r2SCAN+rVV10 with HSE06 band edges run on CdZnSe₂ (space group P3m1, trigonal), V(Zn) defect finished: transition level above valence band (+2/0) = 0.15 eV, transition level below conduction band (+2/0) = 1.60 eV, transition level above valence band (-1/-2) = 0.69 eV, transition level below conduction band (-1/-2) = 1.07 eV
r2SCAN with HSE06 band edges run on Cu₆TaNbSe₈ (space group F4̄3m, cubic), Cu(Ta) defect finished: transition level above valence band (-1/-2) = 2.00 eV, transition level below conduction band (-1/-2) = 0.30 eV
PBE0 run on theta-Al₂O₃, Hf(Al)-V(Al) (remark: at or just beyond a band edge in HSE06) finished: transition level above valence band (-2/-3) = 7.13 eV, transition level below conduction band (-2/-3) = 0.19 eV
r2SCAN with HSE06 band edges run on CaAl₂SiO₆ (space group Cc, monoclinic), V(Al) defect, 4a (0.01, 0.41, 0.52) finished: transition level above valence band (-2/-3) = 3.47 eV, transition level below conduction band (-2/-3) = 3.17 eV
DFT-HSE06 run on Al2Mo3O12 (space group Pbcn), N on O's site, site 8d at 0.02 0.18 0.42 finished: transition level above valence band (+3/+2) = 0.43 eV, transition level below conduction band (+3/+2) = 4.85 eV, transition level above valence band (0/-1) = 2.32 eV, transition level below conduction band (0/-1) = 2.96 eV
DFT-r2SCAN run on melt-quenched amorphous In₄₀O₆₀, Pd(In) defect, arithmetic mean over sites (remark: the same calculation in HSE06 failed its lab check; a learned potential made the glass) finished: transition level above valence band (+1/0) = 1.05 eV, transition level above valence band (0/-1) = 1.32 eV
r2SCAN+rVV10 with HSE06 band edges run on AgZn₂InTe₄ (space group I4̄2m, tetragonal), V(Ag) defect finished: transition level above valence band (0/-1) = 0.05 eV, transition level below conduction band (0/-1) = 1.48 eV
DFT-HSE06 run on GaAs, O(As)-V(As) (remark: the host may rearrange around O_As–v_As(+2); the host may rearrange around O_As–v_As(0); O_As–v_As can rearrange into a lower defect) finished: transition level above valence band (+2/0) = 0.41 eV, transition level below conduction band (+2/0) = 0.93 eV
r2SCAN with HSE06 band edges run on lonsdaleite Si, Ga(Si) defect finished: transition level above valence band (0/-1) = 0.04 eV, transition level below conduction band (0/-1) = 0.93 eV; vs experiment: Si (Fd-3m): defect level above the valence band = 72 meV (for Ga, shallow acceptor)
PBE0 run on cubic Y₂O₃ (space group Ia3̄, cubic), Ge(Y)-Ge(Y) finished: transition level above valence band (+2/0) = 3.71 eV, transition level above valence band (0/-2) = 4.51 eV
r2SCAN with HSE06 band edges run on CaSc₂TiO₆ (space group R3, rhombohedral), V(O) defect, 9b site (0.08, 0.71, 0.28) (remark: further charges may be stable) finished: transition level above valence band (+2/+1) = 3.49 eV, transition level below conduction band (+2/+1) = 1.71 eV, transition level above valence band (+1/0) = 4.10 eV, transition level below conduction band (+1/0) = 1.11 eV
DFT-HSE06 run on CaY₂S₄ (space group Pnma, orthorhombic), Y(Ca) defect (remark: further charges may be stable) finished: transition level above valence band (+1/0) = 2.43 eV, transition level below conduction band (+1/0) = 0.03 eV